First-principles data

With r2SCAN+rVV10, we obtain for a Nb(100)/PbSe(100) junction a minimum distance across the interface d_min of 2.54 Å and an interface dipole potential of -0.170 eV. With r2SCAN+rVV10, we obtain for amorphous Si61Zr21Ge18 oxide (remark: a learned potential made the glass) a Cahill–Pohl κ_min at 300 K of 0.90 W/m·K, a Cahill minimum lattice thermal conductivity κ_min at high temperature of 0.99 W/m·K, a longitudinal elastic wave speed of 4.77 km s⁻¹ and a S-wave velocity of 2.86 km s⁻¹.